First-principles data

rhombohedral Ti3Cr8Al intermetallic (No. 160)
functional: r2SCAN
density of states at the Fermi energy: 0.74 per eV per atom

tetragonal MnRh5Ir2 intermetallic (No. 139)
functional: r2SCAN
calculated band gap Eg: 0.00 eV

cubic Au2S (gold sulfide) (No. 224), at 300 K
functional: r2SCAN
third-order force as a percentage of the second-order force for classical thermal displacements: 20
percent 4-phonon contribution to τ⁻¹ of heat-carrying phonons: 37
coherences' conductivity κC as a percentage of total lattice thermal conductivity: 10

monoclinic CrMnAl24 intermetallic (No. 12)
functional: r2SCAN
bulk elastic modulus: 82 GPa

monoclinic K2AgCdBr6 (potassium silver cadmium bromide) (No. 14)
functional: r²SCAN+rVV10
energy above the ground-state hull: 47 meV/atom
atomization energy per atom: 2.71 eV/atom
ρ: 4.30 g/cm³

orthorhombic BaCaPd2Al4 intermetallic (No. 38)
functional: r2SCAN
spectral reflectance R(λ) at 450 nm: 45 %
spectral reflectance R(λ) at 550 nm: 43 %
spectral reflectance R(λ) at 633 nm: 51 %
spectral reflectance R(λ) at 650 nm: 54 %

orthorhombic Mg14ZnSb (magnesium zinc antimonide) (No. 38)
functional: r2SCAN
average Bader volume of Mg: 15.3 Å^3
average Bader volume of Zn: 44.8 Å^3
average Bader volume of Sb: 47.5 Å^3

tetragonal FrGdS4 (francium gadolinium sulfide) (No. 125)
functional: r²SCAN+rVV10
electric field gradient (EFG) Vzz at francium nuclei: -33.5 ×10²¹ V/m²
quadrupole asymmetry parameter for francium: 0.00
electric field gradient (EFG) Vzz at gadolinium nuclei: 3.96 ×10²¹ V/m²
quadrupole asymmetry parameter for gadolinium: 0.00
size of the Gd NMR quadrupolar coupling CQ: 122 MHz
highest nuclear quadrupole resonance frequency of gadolinium: 60.8 MHz

monoclinic CsRbTl2Br4 (cesium rubidium thallium bromide) (No. 10)
functional: r²SCAN+rVV10
formation energy from the elements: -1.45 eV/atom

tetragonal TiNbC2 (titanium niobium carbide) (No. 123)
functional: isotropic Eliashberg theory in r²SCAN
Tc (iso. Eliashberg, r2SCAN): 4.8 K

orthorhombic-I HfO2, (010) facet, 15.0 Å film
functional: WC
CBM depth below vacuum: 3.19 eV
experiment: HfO2 (phase not stated): surface electron affinity 2.7 eV

monoclinic Cs2Cd2Po2S (No. 12)
functional: r²SCAN+rVV10
density of states effective mass for electrons: 0.19 m₀
effective DOS Nc (T = 300 K): 2e+18 cm^-3
energy difference between the first and second conduction bands: 0.86 eV
effective mass of holes: 0.68 m₀
valence-band density-of-states effective mass: 1.2 m₀
effective density of states at the valence band edge at 300 K: 3.3e+19 cm^-3

NaZnInF4 (P21/m)
functional: r2SCAN
Zn 3d orbital occupancy per atom: 9.9
occupied Zn 3d band center relative to the valence band maximum: -4.88 eV
In 5s orbital occupancy per atom: 1.2
occupied In 5s band center relative to the valence band maximum: -2.57 eV
In 5p orbital occupancy per atom: 1.0
occupied In 5p band center relative to the valence band maximum: -2.53 eV

hexagonal Sc2Re3Al intermetallic (No. 194)
functional: r2SCAN
average Bader volume of Sc: 10.9 Å^3
average Bader volume of Re: 24.2 Å^3
average Bader volume of Al: 7.8 Å^3

triclinic BaIn(BF4)F2 (No. 1), free holes
functional: HSE06 + SOC
largest ratio of power factor to scattering time at 300 K: 9.3 ×10¹⁰ W/(m K² s)
largest ratio of power factor to scattering time at 600 K: 19 ×10¹⁰ W/(m K² s)
largest ratio of power factor to scattering time at 900 K: 24 ×10¹⁰ W/(m K² s)

K2LiInAs2 (Cmce)
functional: r²SCAN+rVV10
average on-site IFC (K): 32 N/m
average on-site IFC (Li): 34 N/m
average on-site IFC (In): 119 N/m
average on-site IFC (As): 89 N/m

LiH3As2O7 (C2/m), electrons
functional: r²SCAN + SOC
Seebeck coefficient S at T = 300 K and doping concentration 1e+18 cm⁻³: -416 uV/K
Seebeck coefficient S at T = 300 K and doping concentration 1e+19 cm⁻³: -224 uV/K
Seebeck coefficient S at T = 300 K and doping concentration 1e+20 cm⁻³: -75 uV/K

KOH·4H2O (P21/c), (010) surface, ending in H over H and O
functional: r²SCAN+rVV10
surface energy γ: 0.34 J m-2

orthorhombic Ba2AgO3 (barium silver oxide) (No. 71), Pb dopant on an Ag site, 20% Pb
functional: PBEsol
average DOS within approximately ±0.4 eV of the Fermi level: 0.126 states/eV per atom

Sr2ZnMnO2S2 (P3m1), at 300 K
functional: r2SCAN
third-order force as a percentage of the second-order force for classical thermal displacements: 21
percent 4-phonon contribution to τ⁻¹ of heat-carrying phonons: 10
coherences' conductivity κC as a percentage of total lattice thermal conductivity: 2

monoclinic C14H9ClN4O2 (No. 4)
functional: r²SCAN+rVV10
C 2p orbital occupancy per atom: 2.8
occupied C 2p band center relative to the valence band maximum: -4.98 eV
H 1s orbital occupancy per atom: 0.7
occupied H 1s band center relative to the valence band maximum: -6.01 eV
O 2p orbital occupancy per atom: 4.3
occupied O 2p band center relative to the valence band maximum: -3.99 eV

orthorhombic Cs4Ge(P2Se6)2 (No. 29)
functional: r²SCAN+D4
formation energy from the elements: -0.68 eV/atom

a-Zn0.4In0.28Sn0.25Ga0.07O1.42
functional: r²SCAN+rVV10
remark: a learned potential made the glass
phonon heat capacity Cv(500 K) in the harmonic approximation: 0.474 J g⁻¹ K⁻¹
phonon heat capacity Cv(600 K) in the harmonic approximation: 0.488 J g⁻¹ K⁻¹

tetragonal CaCuO2 (calcium copper oxide) (No. 123)
functional: LDA+U
average DOS within approximately ±0.4 eV of the Fermi level: 0.181 states/eV per atom